According to r²SCAN, LaGeSi [I-4m2, tetragonal] has a unscreened plasma energy of free electrons of 4.79 eV, a least unscreened plasma energy over polarisations of 4.54 eV, a lowest plasmon of 14.13 eV, a plasmonic quality −ε1/ε2 at 633 nm of 0.53, a sunlight absorbed by an opaque piece of 37 % and a daylight through a 10 nm film of 31 %.

At the r²SCAN level, BaSc2Pt2 intermetallic [I4/mmm, tetragonal] shows a unscreened plasma energy of free electrons of 2.79 eV, a least unscreened plasma energy over polarisations of 2.34 eV, a lowest plasmon of 9.18 eV, a plasmonic quality −ε1/ε2 at 633 nm of 0.43, a sunlight absorbed by an opaque piece of 47 % and a daylight through a 10 nm film of 42 %.

According to r²SCAN, MnCuGaAl intermetallic [Pmmm, orthorhombic] has a unscreened plasma energy of free electrons of 6.42 eV, a least unscreened plasma energy over polarisations of 6.12 eV, a lowest plasmon of 16.82 eV, a plasmonic quality −ε1/ε2 at 633 nm of 0.02, a sunlight absorbed by an opaque piece of 40 % and a daylight through a 10 nm film of 27 %.

At the r2SCAN+rVV10 level, the strontium carbide SrC18 [P-62m, hexagonal] shows a unscreened plasma energy of free electrons of 4.19 eV, a least unscreened plasma energy over polarisations of 0.14 eV, a lowest plasmon of 6.70 eV, a plasmonic quality −ε1/ε2 at 633 nm of 0.38, a sunlight absorbed by an opaque piece of 51 % and a daylight through a 10 nm film of 78 %.